First-principles data

alpha-HoSF by DFT (r2SCAN) -> CV,m at 50 K 13.8 J/(mol K), CV,m at 100 K 36.3 J/(mol K), CV,m at 200 K 59.4 J/(mol K), CV,m at 298 K 67.2 J/(mol K), CV,m at 600 K 72.9 J/(mol K), CV,m at 1000 K 74.1 J/(mol K)
Zr8C5N3 in R-3m by DFT (r2SCAN) -> 50 K vibrational entropy 8 J/(mol K), 100 K vibrational entropy 54 J/(mol K), 200 K vibrational entropy 174 J/(mol K), 298 K vibrational entropy 283 J/(mol K), 600 K vibrational entropy 525 J/(mol K), 1000 K vibrational entropy 720 J/(mol K)
Y4RuAg3 in P4/mmm by DFT (r2SCAN) -> E above hull 14 meV per atom, atomisation energy per atom 4.27 eV per atom, total DOS at the Fermi energy 0.67 per eV per atom, γ_bare 12.56 mJ/(mol K²), mass density 7.14 g/cm^3
Y2Ni4IrGa3 in P-4m2 by DFT (r2SCAN) -> E above hull 92 meV per atom, atomisation energy per atom 4.79 eV per atom, total DOS at the Fermi energy 0.77 per eV per atom, γ_bare 18.2 mJ/(mol K²), mass density 8.53 g/cm^3, formation enthalpy with spin-orbit coupling -0.546 eV per atom
NbPdCu4 in F-43m by DFT (r2SCAN) -> E above hull 16 meV per atom, atomisation energy per atom 4.45 eV per atom, total DOS at the Fermi energy 0.73 per eV per atom, γ_bare 10.38 mJ/(mol K²), mass density 9.73 g/cm^3
Y2NiZn in Amm2 by DFT (r2SCAN) -> E above hull 38 meV per atom, atomisation energy per atom 3.93 eV per atom, total DOS at the Fermi energy 0.85 per eV per atom, γ_bare 8.04 mJ/(mol K²), mass density 5.76 g/cm^3
SrCeN2 in R-3m by a learned potential, quasi-harmonic to first order, at constant pressure, on a structure that the potential relaxed and DFT didn't -> constant-pressure heat capacity at 300 K from a machine-learning potential 89.2 J/(mol K)
langasite-type Ba3Ga3NbSi2O14 by r²SCAN, harmonic, at constant volume -> harmonic heat capacity CV at 298 K (r2SCAN) 423 J/(mol K)